compound  space group  functional  result
Ti4Pd20AgAu11In4  P2/m  r2SCAN meta-GGA  unit cell volume 1285 Å³; number of formula units Z 2
CdGa2S4  Ama2  r2SCAN meta-GGA  volume of the unit cell 642.3 Å³; number of atoms in the cell 28
Zn₂IrSr  R3m  DFT-LDA  cell volume (hexagonal axes) 251.1 Å³; number of formula units Z 3
ZrHf₂Se₅S  Cm  mBEEF  unit cell volume (Z = 2) 463.5 Å³; volume per atom 25.75 Å³
MoZrS₄  Cm  vdW-DF3-opt1  conventional cell volume 229.9 Å³; number of formula units Z 2
GaMnFe₂  Fm3̄m  OFR2  unit-cell volume 177.3 Å³; number of atoms in the cell 16; volume per atom 11.08 Å³
Ni₄V₃  I4/mmm  DFT (PBEsol)  unit cell volume (14 atoms) 160.3 Å³
rhombohedral NaN₃  -  WC  cell volume (hexagonal axes) 179.1 Å³; number of atoms in the cell 12